Computed values

compound & space group & method & remark & result \\
\hline
Pt2AlGe & Pmc21 & r²SCAN & - & unit cell volume 127.6 Å³; number of atoms in the cell 8 \\
Ba₂Ca₄P₂SbAs & I4mm & SCAN & - & unit cell volume 747.5 Å³; number of atoms in the cell 20; volume per atom 37.37 Å³ \\
CrMn₂Pd & Fm3̄m & OFR2 & doubtful & unit cell volume (16 atoms) 221.2 Å³ \\
B3 aluminum monophosphide & - & B3LYP+SOC & - & unit cell volume (8 atoms) 167.9 Å³; volume per atom 20.99 Å³ \\
titanium monosilicide & Cmmm & PET-OMat-S (machine-learned potential) & - & unit cell volume 58.45 Å³; number of formula units Z 2; volume per atom 14.61 Å³ \\
FePd₄ & R3̄m & PBE & - & unit cell volume (hexagonal axes) 222.2 Å³; number of atoms in the cell 15 \\
ZnN₂F₂ & C2/m & HSE06+D3(BJ) & - & unit cell volume (10 atoms) 142.0 Å³ \\
Ti₃S₃Se₂Te & R3 & HSE06+D3(BJ) & - & unit cell volume (hexagonal axes) 536.7 Å³; number of atoms in the cell 27 \\
SnPbGe₂Si₈ & P1 & PET-OMat-S (machine-learned potential) & - & unit cell volume 281.0 Å³; number of formula units Z 1 \\
PtPd₅P & P4/mmm & PET-MAD-S 1.6 (machine-learned potential) & - & unit cell volume 105.3 Å³; number of formula units Z 1 \\
Y₂VAsO₈ & I4̄ & r²SCAN & - & unit cell volume (24 atoms) 282.2 Å³ \\
ScMg3Pt4 & Im-3m & r²SCAN & - & unit cell volume 257.6 Å³; number of formula units Z 2 \\
TiPd₂Zn & P4/mmm & PBEsol & - & unit cell volume (Z = 1) 58.30 Å³ \\
Ni₉Cd₃O₁₆ & C2 & PBE+U & - & unit cell volume 624.4 Å³; number of atoms in the cell 56 \\
ilmenite-type MnSnO3 & R-3 & PBE & - & unit cell volume (hexagonal axes, 30 atoms) 372.7 Å³ \\
Os₃Rh & P6̄m2 & r²SCAN & - & unit cell volume (4 atoms) 55.84 Å³ \\